Al3 Bi2 Ga1 Sb2 in Fmm2 was studied in HSE, where its volume equals 31 Å³ per atom.
Fe2 Mo1 Rh1 in I4/mmm was studied in MACE-MPA-0 (machine-learned potential), where its volume equals 13 Å³ per atom.